| Formula | Symmetry | System | Functional | Remark | Result |
|---|---|---|---|---|---|
| intermetallic Ca2YIn | P4mm, no. 99 | - | r²SCAN | - | states at the Fermi level 0.74 per eV per atom |
| Li4WO5 | P-1 | holes | HSE06+SOC | - | Seebeck coefficient at 600 K (doping 1e+18 per cm³) 825 μV/K; Seebeck coefficient at 600 K (doping 1e+19 per cm³) 626 μV/K; Seebeck coefficient at 600 K (doping 1e+20 per cm³) 428 μV/K; Seebeck coefficient at 600 K (doping 1e+21 per cm³) 230 μV/K |
| Rb3La2BiSe6 (rubidium lanthanum bismuth selenide) | C2/m, no. 12 | - | r2SCAN+rVV10 shifted to the HSE06 gap | - | refractive index at 589 nm (perpendicular to the ab plane) 2.46; refractive index at 589 nm (along b) 2.69; refractive index at 589 nm (along a) 2.69 |
| Ga2AlB2P5 | Cm | - | GGA-PBEsol | - | lowest optical phonon at the zone centre (negative if imaginary) 85.41 cm⁻¹ |
| C12H15NO5S | P21, no. 4 | - | r2SCAN+rVV10 | - | volume 9.1 Å³/atom |
| intermetallic CaY2 | P-3m1, no. 164 | - | r²SCAN | - | absorption of a small sphere in water (400 to 700 nm) 30 μm²/μm³; absorption of a small sphere in water (700 to 1350 nm) 6.4 μm²/μm³ |
| ilmenite CdSnO3 | - | - | r²SCAN | - | electrons per atom (filled shells, O 2p) 5.1; band centre from the valence band top (filled shells, O 2p) -1.91 eV |
| intermetallic Ag5Au2 | I4/mmm, no. 139 | under biaxial strain of +1% in the (100) plane | r²SCAN | - | lattice constant c 29.51 Å; density 12.62 g/cm³; mean distance to the nearest neighbour 2.860 Å; shortest distance from Au to its first shell of neighbours 2.860 Å; longest distance from Au to its first shell of neighbours 2.970 Å; strain normal to the (100) plane -0.781 % |
| P63/mmc Ta3AlC2(0001) on R-3 MgTiO3(01-12) | - | - | r2SCAN+rVV10 | this method failed a lab check: work of separation | work of separation 2.39 J/m² |
| CsSbO2 | C2/c, no. 15 | temp. 300 K | r²SCAN | - | frequency below which heat is carried in 100 nm grains (50%) 51 cm-1; frequency below which heat is carried in 100 nm grains (90%) 344 cm-1 |
| Mg2In2Se5 (magnesium indium selenide) | P-3m1, no. 164 | selenium interstitial | r2SCAN+rVV10 with HSE06 band edges | - | transition level above valence band (+2/+1) 0.43 eV; transition level below conduction band (+2/+1) 1.02 eV; transition level above valence band (+1/0) 0.51 eV; transition level below conduction band (+1/0) 0.94 eV |
| SrGeV2O8 | P-3, no. 147 | - | r2SCAN+SOC | - | valence spin splitting 0.00 meV; valence spin splitting coefficient α 0.00 eV Å; conduction spin splitting 0.00 meV; conduction spin splitting coefficient α 0.00 eV Å |